Computed values

Within r2SCAN, SrPdCuP2 (space group I-4m2) is found to have a colour CIELAB (L*) of 70, a colour CIELAB (a*) of 1, a colour CIELAB (b*) of 3 and a colour CIELAB (C*) of 4.
NpBr3 (space group P63/m) was studied in PBEsol+U, where its net moment equals 1.0 μB per atom.
Within r2SCAN, Ca2Ni4Ge3As (space group P4mm) (remark: metallic, and in good metals electrons carry most of the heat) is found to have a bulk over shear modulus of 2.16, a longitudinal sound speed of 5.05 km/s, a transverse sound speed of 2.70 km/s, a mean sound speed of 3.02 km/s, a Debye temperature of 354 K and a minimum lattice thermal conductivity of 0.90 W/(m K).
K3NaTl2Br6 (space group C2/m) was studied in HSE06, where its calculated band gap equals 4.4 eV.
Within r2SCAN, Ni3Pt2 (space group R-3m) is found to have a magnetisation of 0.55 T and a spin polarisation at Fermi level of -52 %.
MgZrN2 (space group I41/amd) (evaluated at temperature T = 300 K) was studied in r2SCAN, where its frequency below which heat is carried in 100 nm grains (50%) equals 134 cm-1 and its frequency below which heat is carried in 100 nm grains (90%) equals 409 cm-1.
Within r2SCAN with HSE06 band edges, N_C in hexagonal Al4SiC4 (Wyck. 2b, frac. coords. 1/3 2/3 0.98) (remark: further charges may be stable) is found to have a transition level above valence band (+1/0) of 1.91 eV and a transition level below conduction band (+1/0) of 0.02 eV.
Within r2SCAN, the (010) surface of Na3LiMo6Se8 (space group P-1) is found to have a surface energy of 0.4 J/m².
VOsSb3 (space group P-4c2) was studied in r2SCAN (remark: the magnetic order is undecided), where its net moment equals 0.0 μB per atom.
Within r2SCAN+rVV10, GaRhO3 (space group Cmc21) is found to have a bulk over shear modulus of 1.73, a longitudinal sound speed of 5.45 km/s, a transverse sound speed of 3.11 km/s, a mean sound speed of 3.46 km/s, a Debye temperature of 468 K and a minimum lattice thermal conductivity of 1.3 W/(m K).
Within r2SCAN, Rb3KI4 (space group Cmmm) (-1% biaxial strain in the (001) plane) is found to have a longest distance from K to its first shell of neighbours of 3.606 Å and a strain normal to the (001) plane of 0.827 %.
Within HSE06, YPaC2 (space group R-3m) is found to have a net moment of 0.0 μB per atom.
Within r2SCAN, Y2Cu3Ga4Al (space group P-4m2) is found to have a mean Bader charge (Y) of 1.70 e, a mean Bader charge (Cu) of -0.67 e, a mean Bader charge (Ga) of -0.67 e and a mean Bader charge (Al) of 1.30 e.
HfCoB3 (space group Cmcm) was studied in r2SCAN, where its mean Bader basin volume (Hf) equals 10.7 Å³, its mean Bader basin volume (Co) equals 10.1 Å³ and its mean Bader basin volume (B) equals 8.2 Å³.
YB12 (space group Fm-3m) was studied in r2SCAN, where its interband ε2 (3 eV) equals 9.3 and its interband ε2 (5 eV) equals 7.5.
Within r2SCAN shifted to the HSE06 gap, Li2(SH)(SeH) (space group Pmc21) is found to have an onset of direct absorption at 1 per μm of 4.61 eV, a calculated onset above band gap of 0.46 eV, an onset of direct absorption at 10 per μm of 6.13 eV, a direct absorption at 589 nm of 0.00 per μm and an efficiency of an ideal solar cell 0.5 μm thick by direct absorption of 0.0 %.
P-type transport in LaP2 (space group Cc) was studied in HSE06 + spin-orbit coupling, where its highest power factor over relaxation time (300 K) equals 2.9 ×10¹⁰ W/(m K² s), its highest power factor over relaxation time (600 K) equals 5.7 ×10¹⁰ W/(m K² s) and its highest power factor over relaxation time (900 K) equals 7.4 ×10¹⁰ W/(m K² s).
BaSr3S4 (space group Cmmm) was studied in HSE06, where its lowest optical phonon at the zone centre (negative if imaginary) equals 77.66 cm⁻¹.
Ta5NbC4 (space group P4/m) (at a pressure of 3 GPa) was studied in r2SCAN, where its change in volume equals -1.004 %.
Fe3Co4Sn2 (space group P-3m1) was studied in HSE06, where its volume equals 14 Å³ per atom.
Within r2SCAN+rVV10, amorphous Si0.58La0.16Ti0.15B0.11O1.865 (remark: a learned potential made the glass; this method failed its lab check; its conductivities tend to be low) is found to have a Allen-Feldman thermal conductivity (100 K) of 0.364 W/(m K), a Allen-Feldman thermal conductivity (150 K) of 0.487 W/(m K), a Allen-Feldman thermal conductivity (200 K) of 0.573 W/(m K), a Allen-Feldman thermal conductivity (250 K) of 0.636 W/(m K), a Allen-Feldman thermal conductivity (400 K) of 0.750 W/(m K) and a Allen-Feldman thermal conductivity (500 K) of 0.792 W/(m K).
Within HSE06, Zn on Ga's site next to interstitial H in zinc-blende GaP (space group F-43m) (remark: shallow levels aren't counted) is found to have a highest stable charge of 0 e and a lowest stable charge of -2 e.
Within PET-MAD-S 1.6+D3(BJ) (machine-learned potential), Ge4TeS3Se4 (space group P1) (remark: doubtful: the cell and its end members may not have kept one structure) is found to have an energy of mixing from GeSSe and GeTeSe in the P21/c structure of 11.89 meV/atom.
Rb2NiOsO6 (space group P-3m1) was studied in r2SCAN+U, where its electron density of states mass equals 5.6 m_e, its effective density of conduction states at 300 K equals 3.3e+20 per cm³, its distance to the next conduction band of its spin equals 0.16 eV, its hole mass equals 7.5 m_e, its hole density of states mass equals 8.0 m_e and its effective density of valence states at 300 K equals 5.7e+20 per cm³.